r2SCAN gives Mg2Pt2Ga [C2/c] a distance to the convex hull of 30 meV atom⁻¹, an atomisation energy per atom of 4.33 eV atom⁻¹, a density of states at the Fermi level of 0.23 per eV per atom, a Sommerfeld constant without mass enhancement of 2.70 mJ/(mol K²), a theoretical density of 9.64 g/cm³ and a formation energy with SOC of -0.781 eV atom⁻¹. r2SCAN gives NaMnSb [P4/nmm] a constant-volume heat capacity at 50 K of 28.5 J/(mol K), a constant-volume heat capacity at 100 K of 55.2 J/(mol K), a constant-volume heat capacity at 200 K of 69.0 J/(mol K), a constant-volume heat capacity at 298 K of 72.0 J/(mol K), a constant-volume heat capacity at 600 K of 74.1 J/(mol K) and a constant-volume heat capacity at 1000 K of 74.7 J/(mol K). r2SCAN gives MnV₂Se₄ [C2/m] a constant-volume heat capacity at 50 K of 45.5 J/(mol K), a constant-volume heat capacity at 100 K of 109.2 J/(mol K), a constant-volume heat capacity at 200 K of 152.6 J/(mol K), a constant-volume heat capacity at 298 K of 163.8 J/(mol K), a constant-volume heat capacity at 600 K of 172.2 J/(mol K) and a constant-volume heat capacity at 1000 K of 173.6 J/(mol K). r²SCAN+rVV10 gives Si₂₁.₇Al₁₇.₇O₄₁.₈N₁₈.₈ glass (remark: a learned potential made the glass) a vibrational entropy at 300 K of 1.48 k_B per atom and an energy of zero-point motion of 101 meV atom⁻¹.